{"formula": "AlGa3Pd4Sr2", "sg": "P-4m2, No. 115", "xc": "r2SCAN meta-GGA", "resistivity at 300 K (a) [μΩ cm]": 25, "resistivity at 300 K (c) [μΩ cm]": 47}
{"formula": "Ga5RhSc", "sg": "P4/mmm, No. 123", "xc": "r2SCAN meta-GGA", "resistivity at 300 K (a) [μΩ cm]": 15, "resistivity at 300 K (c) [μΩ cm]": 22}
{"formula": "AlWB", "sg": "Cmcm, No. 63", "xc": "PBEsol + SOC", "resistivity at 300 K (a) [μΩ cm]": 14, "resistivity at 300 K (b) [μΩ cm]": 67, "resistivity at 300 K (c) [μΩ cm]": 25}